{"formula": "KTlO", "sg": "R-3m, rhombohedral", "xc": "MACE-MPA-0+D3(BJ) (machine-learned potential)", "lowest zone-center optical phonon frequency (negative if imaginary) [1/cm]": 25.50}
{"formula": "BaCa3Al8", "sg": "P3m1, trigonal", "xc": "DFT-PBEsol", "volume per atom [Å³/atom]": 22}
{"formula": "Zr6AuAl", "sg": "P4/mmm, tetragonal", "xc": "DFT (r2SCAN)", "B_0 [GPa]": 109}
{"formula": "CsRb3Au4", "sg": "R-3m", "case": "(10-10) surface, 8.3 Å film", "xc": "AM05", "remark": "doubtful: it includes the strain energy of another functional's geometry", "surface energy γ [J/m^2]": 0.3}
{"formula": "petedunnite (CaZnSi2O6)", "sg": "C2/c", "case": "Li on Zn's site, in the growth that favours it most", "xc": "r2SCAN with HSE06 band edges", "remark": "further charges may be stable", "formation energy with the Fermi level at midgap [eV]": 0.10}
{"formula": "Ir3Zn2", "sg": "R-3m, rhombohedral", "xc": "DFT (r2SCAN)", "imaginary part of the dielectric constant due to interband transitions at 0.5 eV": 31, "imaginary part of the dielectric constant due to interband transitions at 0.75 eV": 28, "imaginary part of the dielectric constant due to interband transitions at 1 eV": 61, "imaginary part of the dielectric constant due to interband transitions at 1.25 eV": 61, "imaginary part of the dielectric constant due to interband transitions at 1.5 eV": 51, "imaginary part of the dielectric constant due to interband transitions at 2 eV": 27}
{"formula": "Cd3ZnSe4", "sg": "Amm2", "xc": "hybrid DFT (HSE06)", "lowest zone-center optical phonon frequency (negative if imaginary) [1/cm]": 37.94}
{"formula": "Hf5Ga3B", "sg": "P63/mcm, hexagonal", "xc": "DFT (r2SCAN)", "n(Hf 5d) per atom summed over filled states": 3.0, "E_F-referenced center of mass of the occupied Hf 5d partial DOS [eV]": -1.99, "n(Ga 4s) per atom summed over filled states": 1.1, "E_F-referenced center of mass of the occupied Ga 4s partial DOS [eV]": -6.49, "n(Ga 4p) per atom summed over filled states": 2.4, "E_F-referenced center of mass of the occupied Ga 4p partial DOS [eV]": -2.15}
{"formula": "ScB3O6", "sg": "C2", "case": "holes", "xc": "HSE06 with spin–orbit coupling", "thermopower S with 1e+18 carriers/cm³ at 900 K [μV/K]": 739, "thermopower S with 1e+19 carriers/cm³ at 900 K [μV/K]": 540, "thermopower S with 1e+20 carriers/cm³ at 900 K [μV/K]": 343, "thermopower S with 1e+21 carriers/cm³ at 900 K [μV/K]": 153}
{"formula": "Ba3AgTa2O9", "sg": "C2/m, monoclinic", "xc": "DFT (r2SCAN)", "remark": "elastically unstable", "second-order elastic constant C46 [GPa]": 66.4}
{"formula": "TaMoSi2As2", "sg": "P4mm, tetragonal", "xc": "MS-PBEl", "N(E) within ~0.2 eV of E_F [states/eV per atom]": 0.364}
{"formula": "C6H6AgNO3S", "sg": "P21/c, monoclinic", "xc": "r2SCAN with spin–orbit coupling", "spin splitting ΔE_VB [meV]": 0.00, "valence-band linear Rashba/Dresselhaus spin-splitting coefficient [eV Å]": 0.00, "spin splitting of the conduction band [meV]": 0.00, "spin-splitting coefficient α for conduction electrons [eV Å]": 0.00}
{"formula": "Rb2PdAsP", "sg": "P21/m, monoclinic", "case": "(001)-plane biaxial strain: -2.4%", "xc": "DFT (r2SCAN)", "lowest zone-center optical phonon frequency (negative if imaginary) [1/cm]": 58.99}
{"formula": "C8H12CuN2O8S2", "sg": "P21/c, monoclinic", "xc": "r2SCAN+rVV10", "effective electron mass at 2° to the a direction [m0]": 17, "electron effective mass along [010] [m0]": 19}
{"formula": "CsHgGaSe3", "sg": "C2/c", "case": "temperature: 300", "xc": "r2SCAN+rVV10", "largest eigenvalue of κ_lat (r2SCAN, phonon BTE, T = 300 K) [W/mK]": 0.66, "average lattice thermal conductivity κ_L at room temperature without isotope scattering (Boltzmann transport equation, r2SCAN) [W/mK]": 0.54, "relative weight of four-phonon processes in the scattering of heat-conducting phonons at room temperature (r2SCAN Boltzmann transport) [%]": 18.4, "κ-weighted median phonon MFP (r2SCAN, BTE, 300 K) [nm]": 10.2, "BTE-calculated LTC along the a axis at room temperature using r2SCAN [W/mK]": 0.66, "lattice thermal conductivity along the b axis at room temperature (BTE, r2SCAN) [W/mK]": 0.66}
{"formula": "La3AsS6", "sg": "Cmc21", "xc": "r2SCAN and r2SCAN+rVV10", "remark": "signs depend on the cell's orientation", "r33^el [pm/V]": 6.83, "r23^el [pm/V]": 0.54, "r51^el [pm/V]": -0.36, "r13^el [pm/V]": -0.37, "r42^el [pm/V]": 0.52}
{"formula": "Ca3Al", "sg": "Pnma, orthorhombic", "xc": "DFT (r2SCAN)", "minimum calcium–aluminum bond distance d_min [Å]": 3.21}
{"formula": "CsCd4As3", "sg": "P4/mmm, tetragonal", "case": "at T = 300 K", "xc": "r2SCAN+rVV10", "cubic anharmonicity of the forces at classical thermal amplitudes as a percentage of the harmonic term": 27, "4ph percentage of the scattering rate of heat-carrying modes": 17, "percentage contribution of tunneling to thermal conductivity": 10}
{"formula": "Mg2TaN3", "sg": "Cmc21, orthorhombic", "xc": "DFT (r2SCAN)", "remark": "signs depend on the cell's orientation", "second-harmonic generation coefficient d33 [pm/V]": 8.37, "second-harmonic generation coefficient d32 [pm/V]": -3.59, "second-harmonic generation coefficient d31 [pm/V]": -2.81}
{"formula": "film of cubic Cs2TeCl6(100) on monoclinic GdNbO4(010)", "xc": "r2SCAN+rVV10", "work of separation W_sep [J/m^2]": 0.276, "minimum distance across the interface d_min [Å]": 2.97, "interface dipole potential [eV]": -1.38}
{"formula": "β-triniobium octabromide", "xc": "r2SCAN+rVV10", "elastic shear modulus [GPa]": 18.4, "Young's modulus of elasticity [GPa]": 46.3, "Poisson's coefficient ν": 0.26, "mass per unit volume [g cm⁻³]": 5.38, "K [GPa]": 26.8, "universal anisotropy index A^U": 4.5, "experiment": "density 5.404 g/cm³ (β, X-ray density)"}
{"formula": "NiCoP2S6", "sg": "C2, monoclinic", "xc": "hybrid DFT (HSE06)", "calculated E_gap [eV]": 2.9}
{"formula": "Sc2BiSbTe6", "sg": "Cm", "case": "sheet, 2 layers", "xc": "HSE06+D3", "cleavage energy E_cl [J/m^2]": 0.2}
{"formula": "Mn(CO3)(SO4)", "sg": "P21/m, monoclinic", "xc": "r2SCAN with spin–orbit coupling", "magnetocrystalline anisotropy constant [MJ/m³]": 0.27, "E_MCA [meV per magnetic atom]": 0.20}
{"formula": "Na2Ga2GeS6", "sg": "Fdd2, orthorhombic", "xc": "DFT (r2SCAN)", "remark": "signs depend on the cell's orientation", "ionic Pockels tensor component r51^ion [pm/V]": -0.28, "ionic Pockels tensor component r13^ion [pm/V]": 0.31, "ionic Pockels tensor component r23^ion [pm/V]": -0.16, "ionic Pockels tensor component r42^ion [pm/V]": -0.29, "ionic Pockels tensor component r33^ion [pm/V]": 0.61}
{"formula": "ErCoSi", "sg": "Pnma", "case": "(100) surface, ending in Er over Co", "xc": "DFT (r2SCAN)", "tensile surface stress τ averaged over in-plane directions [N/m]": 2.0}
{"formula": "CdZnO2", "sg": "Pna21", "xc": "DFT (r2SCAN)", "remark": "without LO-TO splitting", "ω_max(Γ) [1/cm]": 536}
{"formula": "amorphous Si55K23Mg22 oxide", "xc": "DFT (r2SCAN)", "remark": "a learned potential made the glass", "low-frequency dielectric constant": 6.206}
{"formula": "Ba4Nb2O9", "sg": "P63/m, hexagonal", "case": "neutral Nb-site vacancy, in the niobium-rich limit", "xc": "DFT (r2SCAN)", "ΔE_f without atomic relaxation [eV]": 17.97, "ΔM_tot [μB]": 1}
{"formula": "NiCuAuZn", "sg": "F-43m, cubic", "case": "197Au Mössbauer parameters", "xc": "DFT (r2SCAN)", "quadrupolar splitting for Au [mm/s]": 0.00}
{"formula": "Mg2ZnO3", "sg": "I4/mmm, tetragonal", "xc": "DFT (r2SCAN)", "formation energy [eV atom⁻¹]": -2.5}
{"formula": "KZn4SbO7", "sg": "P63mc, hexagonal", "case": "at T = 300 K", "xc": "DFT (r2SCAN)", "phonon frequency at which cumulative κ_lat reaches 50% of the total [1/cm]": 67, "phonon frequency at which cumulative κ_lat reaches 90% of the total [1/cm]": 147}